DFT results

## Cu₃SI₂ in Imm2
DFT (r2SCAN) results
volume of the unit cell (12 atoms): 283.1 Å³

## ceria (CeO2) in Fm-3m
PET-OMat-S (machine-learned potential) results
conventional cell volume: 163.1 Å³
number of atoms in the cell: 12
volume per atom: 13.59 Å³

## Hf₂Nb₂Zn in I4/mmm
DFT (PBEsol) results
unit cell volume: 182.0 Å³
number of formula units Z: 2

## ScYLu₂O₆ in R32
DFT (PBE) results
unit-cell volume (hexagonal axes, Z = 3): 419.4 Å³

## BaSr₂S₃ in P-3m1
PET-OMat-S (machine-learned potential) results
unit cell volume: 178.3 Å³
number of formula units Z: 1
volume per atom: 29.72 Å³

## Hg₂STe in P-4m2
DFT (PBEsol) results
volume of the conventional unit cell (4 atoms): 119.8 Å³

## BaFeF4 in Cmc21
r2SCAN+D3 results
unit cell volume: 358.8 Å³
number of atoms in the cell: 24
volume per atom: 14.95 Å³

## Pt3Ir2CuAl6 in Cmmm
PET-OMat-S (machine-learned potential) results
cell volume V: 340.1 Å³
number of formula units Z: 2
volume per atom: 14.17 Å³

## ZnCo₃C in Pm-3m
DFT (LDA) results
conventional cell volume: 48.92 Å³
number of formula units Z: 1

## Ra3SrTe4 in Cmmm
DFT (LDA) results
unit cell volume: 672.6 Å³
number of formula units Z: 2

## PdAu₆In₂ in C2/m
DFT (r2SCAN) results
cell volume (Z = 2): 322.9 Å³

## PNS in P3₂
TM results
unit cell volume (9 atoms): 142.8 Å³
volume per atom: 15.87 Å³